First-principles data

Zn6NAsBi2 in Fm-3m was studied in DFT (r2SCAN), where its cell volume V equals 757.3 Å³, its number of atoms in the cell equals 40 and its volume per atom equals 18.93 Å³.
cubic aluminum monoselenide in Fm$\bar{3}$m was studied in DFT-PBEsol, where its cell volume V equals 157.8 Å³ and its number of formula units Z equals 4.
tetragonal MgO$_6$SnSrZr in I$\bar{4}$ was studied in DFT (r2SCAN), where its cell volume V (20 atoms) equals 254.0 Å³.
Within r²SCAN+rVV10, hexagonal HfMo$_4$N$_2$Si in P$\bar{6}$m2 is found to have a cell volume V of 108.5 Å³, a number of formula units Z of 1 and a volume per atom of 13.56 Å³.